First-principles data

Cs₂Cr₂Cl₅F (space group Cc), element: Cr | r2SCAN+U+V | average U value from linear response theory with r²SCAN: 5.52 eV | r2SCAN linear-response inter-site V averaged over the ligands: 0.42 eV